HSE06 gives PrIrSi (space group #129) a net magnetic moment of 0.75 μB per atom.